DFT results

AlSeBr [Pnma]
functional: r2SCAN+rVV10
cell volume: 330.0 Å³
number of formula units Z: 4

triclinic SrInO4N [P-1, No. 2]
functional: r2SCAN
unit-cell volume: 387.0 Å³
number of atoms in the cell: 28